First-principles data

[PET-OMAD-S (machine-learned potential)] zincblende GaN [F-43m, no. 216], +1.6% uniaxial strain along [001]: lowest optical phonon at the zone centre (negative if imaginary) = 524.1 cm⁻¹
[r2SCAN+U] MnScF6 [C2/c]: largest atomic moment = 3.34 μB, magnetisation = 0.43 T, lead of parallel spins over the best other order = 3 meV per magnetic atom
[r2SCAN+rVV10] Ru2TiSi [Fm-3m]: density = 8.78 g/cm³, energy above competing phases = -141 meV/atom, cohesive energy = 6.76 eV/atom
[isotropic Eliashberg theory in PBEsol] BeScSi [P6₃/mmc, no. 194]: superconducting temperature by isotropic Eliashberg theory = 0.2 K
[HSE] M'-TaYO₄ [P2/c, no. 13]: net moment = 0.00 μB per atom
[r²SCAN] U₂SrO₆ [Immm, no. 71]: volume = 13.4 Å³ per atom
[r2SCAN+U] MnO [P1, no. 1]: density = 3.89 g/cm³, energy above competing phases = 199 meV/atom [expt.: MnO (manganosite, Fm-3m): density 5.4 g/cm³]
[r²SCAN] Ca2WC2 [Pnma]: density = 5.06 g/cm³, cohesive energy = 5.42 eV/atom, states at Fermi level = 0.08 per eV per atom
[r2SCAN+rVV10] Ir₃SbS₄ [C2, no. 5]: density = 10.16 g/cm³, cohesive energy = 5.19 eV/atom
[HSE] BiSbS₃ [Pnma, no. 62]: computed least direct gap = 1.92 eV
[HSE06, with the vacuum from r2SCAN+rVV10] UTiO5 [Pbcm], (100) surface: surface ionisation energy by HSE06 = 8.78 eV, surface electron affinity by HSE06 = 6.04 eV
[PET-OMAD-S (machine-learned potential)] Ga₂ScCu₃O₆ [C2/m, no. 12]: shear modulus (Hill average) = 53.91 GPa, Young's modulus (Hill average) = 144.8 GPa, highest zone-centre vibration of the computed cell = 688.4 cm⁻¹, energy of mixing from CuGaO2 and CuScO2 in the R-3m structure = 27.93 meV/atom, Poisson's ratio (Hill average) = 0.343, longitudinal speed of sound in a polycrystal = 6.299 km/s
[GGA-PBE] Fe₆SiP₂ [P-62m, no. 189]: largest atomic moment = 2.27 μB, magnetisation = 1.08 T, size of the spin polarisation at Fermi level = 58 %, lead of parallel spins over the best other order = 19 meV per magnetic atom
[PBEsol on HSE06 bands with spin–orbit coupling] ZnSiN₂ [R3m, no. 160], -3% biaxial strain in the (0001) plane (remark: doubtful): hole mobility at 300 K (normal to the strained plane) = 9.133 cm²/(V s)
[LDA] cubic diamond (C): bulk modulus = 464 GPa [expt.: bulk modulus 420 GPa (diamond, single crystal)]
[r²SCAN] BaThO3 [Pnma]: static permittivity = 23.0